Calculated properties

crystal  symmetry  theory  remark  formation energy per atom [eV atom⁻¹]  lab value
Ti4CoBi2  I4/mcm, No. 140  r2SCAN+rVV10  -  -0.3  -
BiPS4  Ibca  r2SCAN+D4  -  -0.4  -
β-PbF2  -  r2SCAN  -  -2.6  formation enthalpy = -675.99 kJ/mol, or -2.3354 eV/atom (beta, 298.15 K)
Bi2In2Sb2Te9  C2/m, No. 12  r2SCAN+D3(BJ)  -  -0.3  -
Ba2SrNSb  P4/mmm  HSE06  -  -0.9  -
LiCa2ScSe4  P2/m  r2SCAN  -  -2.0  -
Cu2MgO4  Cmcm, No. 63  r2SCAN  -  -1.2  -
SrIrGa3  I4mm, No. 107  HSE06  -  -0.5  -
LiH3Si2O6  Fdd2, No. 43  PBEsol  -  -2.1  -
ScPd2ZnGa2  P-3m1, No. 164  N12  doubtful: it includes the strain energy of another functional's geometry  -0.7  -
V2CoIr  P4/mmm  r2SCAN  -  -0.3  -
Ni2Pd3O8  C2/m, No. 12  r2SCAN+U  -  -0.8  -
LiV5Cl12  C2/m, No. 12  r2SCAN+U+rVV10  -  -1.6  -
Mg3N2  Ia-3  HSE06+D3  -  -0.9  formation enthalpy = -461 kJ/mol (cubic)
Sc3Co3InGe2  P-62m  r2SCAN  -  -0.5  -
Li2In2SiSe6  Cc, No. 9  r2SCAN+rVV10  -  -0.9  -